Calculated properties

ZrAuGa (P63/mmc)
functional: DFT (r2SCAN)
volume of the unit cell: 109.0 Å³
number of formula units Z: 2

Li5Fe2O8 (P2)
functional: r2SCAN+U
volume of the unit cell (15 atoms): 131.1 Å³

P2S3 (P21/c)
functional: r2SCAN+rVV10
volume of the unit cell: 1369 Å³
number of atoms in the cell: 60

InAg3Li4S4 (P-43m)
functional: DFT (PBE)
volume of the unit cell (Z = 1): 236.8 Å³

NbMoCo5Al (Amm2)
functional: DFT (r2SCAN)
volume of the unit cell: 191.1 Å³
number of atoms in the cell: 16

Zr3SnO8 (I-42m)
functional: DFT (r2SCAN)
volume of the unit cell: 273.6 Å³
number of atoms in the cell: 24

PdCuAl2 (P-3m1)
functional: AM05
volume of the unit cell: 62.51 Å³
number of formula units Z: 1

NbV7W6 (Pm)
functional: DFT (PBEsol)
volume of the unit cell: 201.8 Å³
number of atoms in the cell: 14

Sn7Ge7Si2 (P3m1)
functional: PET-MAD-S 1.6 (machine-learned potential)
volume of the unit cell: 446.1 Å³
number of atoms in the cell: 16

GeF2 (P212121)
functional: rev-vdW-DF2
volume of the unit cell (12 atoms): 189.3 Å³

Sr7ZnIr16O48 (P31m)
functional: DFT (r2SCAN)
volume of the unit cell (Z = 1): 1005 Å³

CrB-type YGe (Cmcm)
functional: DFT-LDA
volume of the unit cell: 171.5 Å³
number of atoms in the cell: 8

Hf4CN3 (P-3m1)
functional: DFT (r2SCAN)
volume of the unit cell: 94.83 Å³
number of formula units Z: 1
volume per atom: 11.85 Å³

Rb3TaS4 (Pnma)
functional: r2SCAN+rVV10
volume of the unit cell: 1009 Å³
number of atoms in the cell: 32

VFeCoZn (P-43m)
functional: DFT (PBE)
volume of the unit cell (16 atoms): 186.1 Å³

Sr2Au3Ag4 (Fmmm)
functional: HISS
volume of the unit cell (36 atoms): 798.8 Å³
volume per atom: 22.19 Å³

Cd4ZnHgTe6 (P1)
functional: hybrid DFT (HSE06)
volume of the unit cell: 410.3 Å³
number of atoms in the cell: 12

NaI (Fm-3m)
functional: r2SCANh
volume of the unit cell: 269.7 Å³
number of formula units Z: 4

RbKAuBi (Ama2)
functional: DFT (PBEsol)
volume of the unit cell (16 atoms): 581.5 Å³

BaRhAl6 (P4/mmm)
functional: PET-OMAD-S (machine-learned potential)
volume of the unit cell (8 atoms): 161.0 Å³

beta-VTeO4
functional: r2SCAN+U
volume of the unit cell (24 atoms): 325.2 Å³

Sr4V4O11 (Pm)
functional: r2SCAN+U
volume of the unit cell (Z = 1): 236.4 Å³
volume per atom: 12.44 Å³

W3MoO12 (Pmm2)
functional: DFT (PBE)
volume of the unit cell: 230.0 Å³
number of formula units Z: 1
volume per atom: 14.38 Å³

B2 AuMg
functional: DFT (PBEsol)
volume of the unit cell (Z = 1): 34.50 Å³